First-principles data

AlIr2TiY (No. 119) by r2SCAN → Fermi-level DOS including spin-orbit effects 0.63 per eV per atom, cohesive energy with SOC 5.99 eV/atom
InScO3 (No. 31) by rev-vdW-DF2 (remark: doubtful) → hole effective mass (harmonic mean over directions) 1.857 m₀
NaVO2(IO3)2·H2O (No. 4) by r²SCAN+rVV10 shifted to the HSE06 gap → static index of refraction (electronic only) 1.98, clamped-ion dielectric permittivity ε(∞) 3.93, index of refraction at 589 nm 2.04, Δn (long-wavelength limit) 0.126, Δn at 589 nm 0.142, Vd 24
AuCuF5 (No. 2) by r2SCAN → highest spin moment in any atom-centred sphere 0.75 Bohr magnetons